With r²SCAN+D3(BJ), we obtain for a sheet of CdBr2 (two layers, turned 180°, Br over Cd) an interlayer binding energy E_b of the two sheets of 0.186 J/m^2.